| Compound | Symmetry | Method | Result |
|---|---|---|---|
| HfW2Si2C5 | P3m1, #156 | r²SCAN | conventional cell volume 124.5 Å³; number of atoms in the cell 10 |
| AsSb | P63mc, #186 | r²SCAN+D3(BJ) | volume of the unit cell (4 atoms) 125.1 Å³; volume per atom 31.28 Å³ |
| GeNbOI4F | C2, #5 | r²SCAN+D4 | unit cell volume 481.1 Å³; number of atoms in the cell 16 |
| NiNTe | P21/c, #14 | r²SCAN+rVV10 | unit cell volume 262.4 Å³; number of formula units Z 4 |